{"formula": "V-Pd-Pt compound VPd3Pt2", "sg": "No. 65", "xc": "r2SCAN", "ρλ along the worst axis [×10⁻¹⁶ Ω m²]": 14.9, "transport spin polarisation [%]": 0.0}
{"formula": "V-Fe-Pd compound V2FePd6", "sg": "No. 69", "xc": "r2SCAN", "ρλ along the worst axis [×10⁻¹⁶ Ω m²]": 24.8}
{"formula": "Ti-Pt compound TiPt", "sg": "No. 11", "xc": "r2SCAN", "ρλ along the worst axis [×10⁻¹⁶ Ω m²]": 18.6}
{"formula": "Hf3Ru2Cu", "sg": "P4/mmm", "xc": "r2SCAN", "ρλ along the worst axis [×10⁻¹⁶ Ω m²]": 19.8}
{"formula": "Pt-Au compound PtAu2", "sg": "No. 166", "xc": "r2SCAN", "ρλ along the worst axis [×10⁻¹⁶ Ω m²]": 12.3}
{"formula": "AsLa4SbTe2", "sg": "No. 10", "xc": "r2SCAN+rVV10", "ρλ along the worst axis [×10⁻¹⁶ Ω m²]": 27.4}
{"formula": "Ba-Mg-Au compound Ba2Mg6Au3", "sg": "No. 189", "xc": "r2SCAN", "ρλ along the worst axis [×10⁻¹⁶ Ω m²]": 24.5}
{"formula": "Cr3PdN (chromium palladium nitride)", "sg": "No. 115", "xc": "r2SCAN", "ρλ along the worst axis [×10⁻¹⁶ Ω m²]": 36.1}